| Formula | Space group | Case | Functional | Remark | Result |
|---|---|---|---|---|---|
| Na<sub>3</sub>O<sub>6</sub>PtZn<sub>2</sub> | C2/m, #12 | - | r2SCAN meta-GGA | - | magnitude of the Pt spin magnetic moment with spin-orbit coupling 0.21 μ_B; total spin mag. moment incl. SO coupling 0.78 μB per formula unit |
| Bi<sub>2</sub>La<sub>4</sub>N<sub>2</sub>P | C2/m, #12 | - | r²SCAN+rVV10 | - | Fermi-level density of states g(E<sub>F</sub>) in the presence of SOC 0.23 per eV per atom |
| FeGdSb<sub>3</sub> | Pbcm, #57 | - | r2SCAN meta-GGA | - | iron electric field gradient (V<sub>zz</sub>) -3.87 ×10²¹ V/m²; η<sub>Q</sub>(Fe) 0.43 |
| Al<sub>2</sub>B<sub>2</sub>Co<sub>3</sub>(061) | Cmmm, #65 | - | r2SCAN meta-GGA | - | work function φ 4.8 eV |
| F<sub>2</sub>Mg<sub>3</sub>N<sub>2</sub>O<sub>2</sub>Se<sub>6</sub>Y<sub>6</sub>(111) | P-1, #2 | - | r²SCAN+rVV10 | - | surface energy σ 0.7 J/m² |
| Ga<sub>2</sub>Pt<sub>5</sub>Y | Immm, #71 | - | r2SCAN meta-GGA | - | compression modulus 178 GPa |
| Ni5AgSn2 | Amm2 | - | MACE-MPA-0 (machine-learned potential) | - | G<sub>VRH</sub> 48.66 GPa; E<sub>Hill</sub> 130.9 GPa; Poisson's ratio (Voigt–Reuss–Hill average) 0.345; longitudinal sound speed in the polycrystalline material 4.633 km/s; v<sub>t</sub> (polycrystal) 2.256 km/s; Θ<sub>D</sub> (elastic) 314.1 K |
| GaO<sub>8</sub>Se<sub>2</sub>V | P2<sub>1</sub>/c, #14 | - | r²SCAN+U+rVV10 | - | volume 13 Å^3/atom |
| Mg2NiZn2 | C2/c | - | r2SCAN meta-GGA | - | width of the hyperbolic region 0.00 eV; interband ε<sub>2</sub> averaged over 800–2500 nm 50 |
| AgBa2ReO6 | Fm-3m | - | DFT (PBEsol) | doubtful: two programs disagree under PBEsol | electron band mass 4.54 mₑ |
| silicon/Si<sub>1−x</sub>Ge<sub>x</sub> (x = 0.34375) interface, pseudomorphic on Si(001) | - | - | HSE06+SOC | - | electron barrier from the first layer into the second layer 0.112 eV; hole barrier from the first layer into the second layer -0.359 eV; computed bandgap of the first layer 1.12 eV; computed bandgap of the second layer 0.875 eV |
| Lu<sub>4</sub>O<sub>9</sub>Sr<sub>3</sub> | R32, #155 | - | r²SCAN0 | - | volume 15 Å^3/atom |
| anti-Ruddlesden-Popper OP<sub>2</sub>Sr<sub>4</sub> | - | - | r²SCAN+rVV10 | - | electron band mass 0.33 mₑ |
| Au<sub>3</sub>NiZn | Cmcm, #63 | - | r2SCAN meta-GGA | - | plasma frequency 6.48 eV; √⟨v_F²⟩ 7.47 ×10⁵ m/s; product of electrical resistivity ρ and carrier mean free path λ 9.35 ×10⁻¹⁶ Ω m²; lowest plasma frequency ω<sub>p</sub> 5.83 eV; largest intraband plasma frequency 6.86 eV; resistivity × MFP along the best axis 8.77 ×10⁻¹⁶ Ω m² |
| Ca<sub>2</sub>La<sub>2</sub>MgO<sub>12</sub>Ti<sub>3</sub> | P1, #1 | - | r2SCAN meta-GGA | - | Fröhlich α (electrons) 3.03; electron polaron binding energy 237 meV; hole Fröhlich coupling constant 4.78; binding energy E<sub>pol</sub> of a hole polaron 383 meV |
| Al<sub>2</sub>Ir | P-62m, #189 | - | MACE-MPA-0 (machine-learned potential) | - | G<sub>VRH</sub> 81.93 GPa; E<sub>Hill</sub> 213.9 GPa; C11 334.3 GPa; C12 170.9 GPa; C13 97.98 GPa; C33 274.5 GPa |
| Al<sub>2</sub>MgN<sub>4</sub>Si(110) | I-42m, #121 | terminated by N over 2 Al, from the bulk band edges | r2SCAN meta-GGA | - | conduction band minimum below the vacuum level 2.7 eV |
| tungstenite (S<sub>2</sub>W) | P6<sub>3</sub>/mmc, #194 | vacancy-Mo pair (VW–MoW) | HSE06 hybrid DFT | - | M<sub>tot</sub> (q = 0) 0 μ_B; M<sub>tot</sub> (q = -1) 1 μ_B |
| Ba<sub>3</sub>FeO<sub>9</sub>Sn<sub>2</sub> | P-3m1, #164 | - | DFT (PBEsol) | - | volume 13 Å^3/atom |
| Co<sub>4</sub>HfSc | F-43m, #216 | - | r2SCAN meta-GGA | - | magnetic ordering (Curie) temperature 633 K; mean-field ordering temperature 980 K; Curie–Weiss temperature 980 K; energy width of the spin-wave spectrum 683 meV |
| Au<sub>6</sub>MgPd<sub>2</sub> | P4<sub>2</sub>/mnm, #136 | - | r2SCAN meta-GGA | - | closest Pd–Au contact distance 2.82 Å; closest Mg–Pd contact distance 2.83 Å; closest Mg–Au contact distance 2.84 Å |
| Ni<sub>3</sub>PdSi<sub>2</sub> | P4mm, #99 | - | MS2 | - | volume 12 Å^3/atom |
| Ni<sub>3</sub>Sc<sub>2</sub>Zn<sub>2</sub> | R-3m, #166 | - | r2SCAN meta-GGA | - | interband ε<sub>2</sub> averaged over 800–2500 nm 33 |
| In<sub>2</sub>O<sub>4</sub>Sr | Pnma, #62 | - | r2SCAN meta-GGA | - | specific heat c at T = 300 K 0.385 J g⁻¹ K⁻¹ |